r²SCAN with HSE06 band edges gives N on Sb's site in Ti2Pd2AlSb [I-42d] (remark: further charges may be stable) a zero phonon line (hole capture at charge -1) of 0.62 eV, a relaxation energy (hole capture at charge -1) of 0.04 eV, an emission peak if radiative (hole capture at charge -1) of 0.58 eV and an emission width at 300 K (hole capture at charge -1) of 0.11 eV.
r²SCAN with HSE06 band edges gives a vacant nitrogen site (Va_{N}) in α-NaFeO2-type SrHfN2 (remark: further charges may be stable) a zero phonon line (electron capture at charge +3) of 0.63 eV, a relaxation energy (electron capture at charge +3) of 0.51 eV, a mean phonon energy (electron capture at charge +3) of 44 meV, a lower bound on the Huang Rhys factor (electron capture at charge +3) of 11.4 and a classical barrier to nonradiative capture (electron capture at charge +3) of 0.01 eV.
r²SCAN+rVV10 with HSE06 band edges predicts that a selenium-on-cadmium antisite defect (Se_{Cd}) in ordered CdTe0.75Se0.25 [Pmm2] (site at 0 0 0, multiplicity 1, Wyckoff letter a) (remark: further charges may be stable) has a zero phonon line (electron capture at charge +1) of 1.14 eV, a relaxation energy (electron capture at charge +1) of 0.51 eV, a mean phonon energy (electron capture at charge +1) of 15 meV, a lower bound on the Huang Rhys factor (electron capture at charge +1) of 33.1, a classical barrier to nonradiative capture (electron capture at charge +1) of 0.20 eV and an emission peak if radiative (electron capture at charge +1) of 0.63 eV.
HSE06 hybrid DFT gives magnesium incorporated on the silicon sublattice (Mg_{Si}) in 4H-SiC (site at 0 0 0, multiplicity 2, Wyckoff letter a) a zero phonon line (electron capture at charge -1) of 1.95 eV, a relaxation energy (electron capture at charge -1) of 0.30 eV, a mean phonon energy (electron capture at charge -1) of 86 meV, a lower bound on the Huang Rhys factor (electron capture at charge -1) of 3.4, a classical barrier to nonradiative capture (electron capture at charge -1) of 2.31 eV and an emission peak if radiative (electron capture at charge -1) of 1.65 eV.
HSE06 hybrid DFT gives niobium incorporated on the hafnium sublattice (Nb_{Hf}) in ordered Hf0.5Ti0.5O2 [P-1] a zero phonon line (hole capture at charge 0) of 3.74 eV, a relaxation energy (hole capture at charge 0) of 0.90 eV, a mean phonon energy (hole capture at charge 0) of 81 meV, a lower bound on the Huang Rhys factor (hole capture at charge 0) of 11.1, a classical barrier to nonradiative capture (hole capture at charge 0) of 2.23 eV and an emission peak if radiative (hole capture at charge 0) of 2.83 eV.
r²SCAN+rVV10 with HSE06 band edges gives a tellurium interstitial (Te_{i}) in ordered Hg0.125Cd0.875Te [F-43m] a zero phonon line (electron capture at charge +1) of 0.97 eV, a relaxation energy (electron capture at charge +1) of 0.15 eV, a mean phonon energy (electron capture at charge +1) of 14 meV, a lower bound on the Huang Rhys factor (electron capture at charge +1) of 11.4, a classical barrier to nonradiative capture (electron capture at charge +1) of 1.08 eV and an emission peak if radiative (electron capture at charge +1) of 0.82 eV.
r²SCAN+rVV10 with HSE06 band edges predicts that a vacant iodine site (Va_{I}) in I5 Rb3 Tl2 [C2/m] (Wyckoff position 2c at (0, 0, 0.5)) has a zero phonon line (hole capture at charge 0) of 2.72 eV, a relaxation energy (hole capture at charge 0) of 0.62 eV, a mean phonon energy (hole capture at charge 0) of 7 meV, a lower bound on the Huang Rhys factor (hole capture at charge 0) of 93.7, a classical barrier to nonradiative capture (hole capture at charge 0) of 1.78 eV and an emission peak if radiative (hole capture at charge 0) of 2.10 eV.
r²SCAN+rVV10 with HSE06 band edges gives Ni on Zr's site in Zr2SeS3 [C2/m] (site 4i at 0.25 0 0.12) (remark: further charges may be stable) a zero phonon line (electron capture at charge 0) of 0.70 eV, a relaxation energy (electron capture at charge 0) of 0.50 eV, a mean phonon energy (electron capture at charge 0) of 27 meV, a lower bound on the Huang Rhys factor (electron capture at charge 0) of 18.3 and a classical barrier to nonradiative capture (electron capture at charge 0) of 0.02 eV.
r²SCAN+rVV10 with HSE06 band edges gives arsenic incorporated on the sulfur sublattice (As_{S}) in S3 Ti1 [P21/m] (2e Wyckoff site, (x, y, z) = (0.03, 0.25, 0.82)) (remark: further charges may be stable) a zero phonon line (hole capture at charge -1) of 0.61 eV, a relaxation energy (hole capture at charge -1) of 0.20 eV, a mean phonon energy (hole capture at charge -1) of 31 meV, a lower bound on the Huang Rhys factor (hole capture at charge -1) of 6.3, a classical barrier to nonradiative capture (hole capture at charge -1) of 0.21 eV and an emission peak if radiative (hole capture at charge -1) of 0.41 eV.
r²SCAN with HSE06 band edges gives scandium incorporated on the hafnium sublattice (Sc_{Hf}) in F5 Hf1 Rb1 [Cmce] a zero phonon line (electron capture at charge 0) of 7.36 eV, a relaxation energy (electron capture at charge 0) of 2.61 eV, a mean phonon energy (electron capture at charge 0) of 47 meV, a lower bound on the Huang Rhys factor (electron capture at charge 0) of 55.8, a classical barrier to nonradiative capture (electron capture at charge 0) of 2.15 eV and an emission peak if radiative (electron capture at charge 0) of 4.74 eV.
r²SCAN with HSE06 band edges predicts that a vacant phosphorus site (Va_{P}) in Li4 P2 S6 [P-3m1] (2d position, fractional coordinates 1/3, 2/3, 0.82) (remark: further charges may be stable) has a zero phonon line (hole capture at charge -1) of 2.16 eV, a relaxation energy (hole capture at charge -1) of 0.81 eV, a mean phonon energy (hole capture at charge -1) of 34 meV, a lower bound on the Huang Rhys factor (hole capture at charge -1) of 23.8, a classical barrier to nonradiative capture (hole capture at charge -1) of 0.56 eV and an emission peak if radiative (hole capture at charge -1) of 1.35 eV.
r²SCAN with HSE06 band edges gives a magnesium-on-titanium antisite defect (Mg_{Ti}) in Mg1 O10 P2 Ti2 [P21/c] a zero phonon line (electron capture at charge -1) of 2.89 eV, a relaxation energy (electron capture at charge -1) of 1.76 eV, a mean phonon energy (electron capture at charge -1) of 66 meV, a lower bound on the Huang Rhys factor (electron capture at charge -1) of 26.5, a classical barrier to nonradiative capture (electron capture at charge -1) of 0.18 eV and an emission peak if radiative (electron capture at charge -1) of 1.12 eV.
r²SCAN with HSE06 band edges predicts that magnesium incorporated on the aluminum sublattice (Mg_{Al}) in Al3 Ge2 O14 Sb1 Sr3 [P321] (remark: further charges may be stable) has a zero phonon line (electron capture at charge 0) of 3.69 eV, a relaxation energy (electron capture at charge 0) of 1.25 eV, a mean phonon energy (electron capture at charge 0) of 60 meV, a lower bound on the Huang Rhys factor (electron capture at charge 0) of 21.0, a classical barrier to nonradiative capture (electron capture at charge 0) of 1.18 eV and an emission peak if radiative (electron capture at charge 0) of 2.43 eV.
r²SCAN with HSE06 band edges predicts that fluorine incorporated on the oxygen sublattice (F_{O}) in LiNbO3-type ZnTiO3 [R3c] (remark: further charges may be stable) has a zero phonon line (hole capture at charge 0) of 3.77 eV, a relaxation energy (hole capture at charge 0) of 0.86 eV, a mean phonon energy (hole capture at charge 0) of 77 meV, a lower bound on the Huang Rhys factor (hole capture at charge 0) of 11.1, a classical barrier to nonradiative capture (hole capture at charge 0) of 2.48 eV and an emission peak if radiative (hole capture at charge 0) of 2.92 eV.
r²SCAN with HSE06 band edges predicts that F on O's site in Sr2SmSbO6 [P21/c] (site 4e at 0.18 0.03 0.27) has a zero phonon line (hole capture at charge -1) of 3.87 eV, a relaxation energy (hole capture at charge -1) of 1.40 eV, a mean phonon energy (hole capture at charge -1) of 58 meV, a lower bound on the Huang Rhys factor (hole capture at charge -1) of 24.3, a classical barrier to nonradiative capture (hole capture at charge -1) of 1.09 eV and an emission peak if radiative (hole capture at charge -1) of 2.47 eV.
r²SCAN with HSE06 band edges predicts that Se on Ga's site in Ga2GeSe [I-42d] has a zero phonon line (electron capture at charge 0) of 0.68 eV, a relaxation energy (electron capture at charge 0) of 0.18 eV, a mean phonon energy (electron capture at charge 0) of 19 meV, a lower bound on the Huang Rhys factor (electron capture at charge 0) of 9.6, a classical barrier to nonradiative capture (electron capture at charge 0) of 0.34 eV and an emission peak if radiative (electron capture at charge 0) of 0.49 eV.
r²SCAN with HSE06 band edges predicts that titanium incorporated on the niobium sublattice (Ti_{Nb}) in Ca2 La1 Nb1 O6 [Pc] has a zero phonon line (electron capture at charge 0) of 3.93 eV, a relaxation energy (electron capture at charge 0) of 1.25 eV, a mean phonon energy (electron capture at charge 0) of 53 meV, a lower bound on the Huang Rhys factor (electron capture at charge 0) of 23.4, a classical barrier to nonradiative capture (electron capture at charge 0) of 1.44 eV and an emission peak if radiative (electron capture at charge 0) of 2.68 eV.
r²SCAN with HSE06 band edges gives a vacant oxygen site (Va_{O}) in F1 O3 Ta1 Zn1 [P-1] (Wyck. 2i, x/a = 0.24, y/b = 0.31, z/c = 0.5) (remark: further charges may be stable) a zero phonon line (hole capture at charge 0) of 3.69 eV, a relaxation energy (hole capture at charge 0) of 2.31 eV, an emission peak if radiative (hole capture at charge 0) of 1.38 eV and an emission width at 300 K (hole capture at charge 0) of 0.85 eV.
r²SCAN+rVV10 with HSE06 band edges gives iodine incorporated on the selenium sublattice (I_{Se}) in Ga1 Se1 [C2/m] (Wyck. 4i, x/a = 0.04, y/b = 0, z/c = 0.33) (remark: further charges may be stable) a zero phonon line (hole capture at charge -1) of 1.79 eV, a relaxation energy (hole capture at charge -1) of 0.46 eV, a mean phonon energy (hole capture at charge -1) of 19 meV, a lower bound on the Huang Rhys factor (hole capture at charge -1) of 24.3, a classical barrier to nonradiative capture (hole capture at charge -1) of 0.98 eV and an emission peak if radiative (hole capture at charge -1) of 1.33 eV.